First-principles data

With r²SCAN, we obtain for Zn3CdSe4 in I-42m a cell volume of 386.1 Å³ and a number of atoms in the cell of 16. Calculations on Ru4GeSi3 in R3 with r²SCAN yield a unit cell volume (hexagonal axes) of 321.6 Å³, a number of atoms in the cell of 24 and a volume per atom of 13.40 Å³. Calculations on wurtzite ZnS in P63mc with GGA-PBE yield a cell volume (4 atoms) of 80.75 Å³ and a volume per atom of 20.19 Å³. With GGA-PBEsol, we obtain for InOF in P21/c a unit cell volume of 151.9 Å³ and a number of formula units Z of 4. Calculations on Zn5S2Se2Te in R3m with GGA-PBEsol yield a cell volume (hexagonal axes) of 665.2 Å³ and a number of formula units Z of 3. With GGA-PBEsol, we obtain for ZnRhSr2 in Amm2 a conventional cell volume of 217.2 Å³ and a number of formula units Z of 2. Calculations on Na2S in Pnma with r²SCAN yield a unit cell volume of 253.4 Å³ and a number of atoms in the cell of 12. With LDA, we obtain for Al7Tl in R-3m a cell volume (hexagonal axes) of 424.9 Å³ and a number of formula units Z of 3. With PET-OMat-S (machine-learned potential), we obtain for In3AgIr2Y3 in P-62m a volume of the unit cell of 199.0 Å³ and a number of atoms in the cell of 9. Calculations on K2Se2 in P-62m with HSEsol yield a unit cell volume of 396.0 Å³ and a number of atoms in the cell of 12. With MACE-MPA-0+D3(BJ) (machine-learned potential), we obtain for Hf2PbBaO6 in Imm2 a unit cell volume (Z = 2) of 289.3 Å³. With GGA-PBEsol, we obtain for Nd2InNO3 in I4mm a volume of the conventional unit cell (Z = 2) of 203.8 Å³. With r²SCAN, we obtain for Sn2Ti6As in P-62m a conventional cell volume (9 atoms) of 161.2 Å³ and a volume per atom of 17.91 Å³. With r²SCAN, we obtain for Zn17MgCa in R3m a unit cell volume (hexagonal axes) of 884.1 Å³ and a number of formula units Z of 3. With GGA-PBEsol, we obtain for ScIn2AlN4 in Amm2 a unit cell volume of 220.7 Å³ and a number of formula units Z of 2. Calculations on B6N5As in P-6m2 with rev-vdW-DF2 yield a cell volume V (12 atoms) of 128.4 Å³. Calculations on 2H-SnS2 in P-3m1 with r²SCAN yield a cell volume V (Z = 1) of 73.32 Å³. With rev-vdW-DF2, we obtain for NiSO4 in Cmcm a unit-cell volume (24 atoms) of 255.8 Å³. Calculations on HgZnTe2 in P63mc with MACE-MPA-0 (machine-learned potential) yield a unit-cell volume of 266.2 Å³, a number of formula units Z of 2 and a volume per atom of 33.27 Å³. With r²SCAN, we obtain for IrP in Pnma a cell volume (Z = 4) of 115.2 Å³. With SevenNet-0 (machine-learned potential), we obtain for Ni3RuCu3Mo in Cm a unit-cell volume (32 atoms) of 394.1 Å³ and a volume per atom of 12.32 Å³. Calculations on CuAu-ordered AlInAs2 in P-4m2 with LDA yield a unit cell volume of 98.60 Å³ and a number of atoms in the cell of 4. With GGA-PBE, we obtain for TiZr2O6 in P-3m1 a volume of the conventional unit cell (9 atoms) of 95.29 Å³. With rVV10, we obtain for CdI2-type MgI2 a volume of the unit cell (Z = 1) of 103.8 Å³. With r²SCAN, we obtain for WNb4C2N3 in P-6m2 a unit-cell volume of 108.9 Å³, a number of formula units Z of 1 and a volume per atom of 10.89 Å³. Calculations on Pa2BaO6 in P63/mcm with r²SCAN yield a cell volume V of 340.6 Å³ and a number of formula units Z of 2. With PET-OMat-S (machine-learned potential), we obtain for SnGe4Te5 in Cm a cell volume V (20 atoms) of 591.0 Å³. With HISS, we obtain for Pd3Zn in Pm-3m a conventional cell volume of 58.41 Å³ and a number of atoms in the cell of 4. Calculations on In6PAs3Sb2 in P3m1 with r²SCAN yield a cell volume (Z = 1) of 291.9 Å³. With PET-OMat-S+D3(BJ) (machine-learned potential), we obtain for In5PSb4 in I-4 a cell volume V of 657.8 Å³ and a number of formula units Z of 2. With r2SCAN+rVV10, we obtain for NbAl2C3 in R3m a unit-cell volume (hexagonal axes, 72 atoms) of 812.2 Å³ and a volume per atom of 11.28 Å³. Calculations on B2 AlCo with WC yield a unit cell volume (2 atoms) of 22.73 Å³.